Calculated properties

Ba2LiAuAs2 [P-6m2]; HSE06 hybrid DFT; bulk modulus 46 GPa
Ag2ZnSnTe3S [Cm]; r²SCAN+rVV10; bulk modulus 50 GPa
MoO2Te [P-1]; r²SCAN+U; bulk modulus 121 GPa
K2Hf2S5 [C2/m, monoclinic]; r²SCAN+rVV10; bulk modulus 47 GPa